Calculated properties

formula	symmetry	case	theory	dimensionless figure of merit at 900 K, optimized over hole concentration, with the phonon thermal conductivity scaled from 300 K
LiCuIn2Te4	I-4, no. 82	-	derived from AMSET without the carriers' screening of phonons (r²SCAN's bands fitted to HSE06's, with spin-orbit coupling), and from the phonons' Boltzmann equation (r²SCAN)	0.76
K3OI	Pm-3m	temperature: 900, bands: hse06, carriers: holes, doping: 19	derived from AMSET without the carriers' screening of phonons (r²SCAN's bands fitted to HSE06's, with spin-orbit coupling), and from the phonons' Boltzmann equation (r²SCAN)	0.85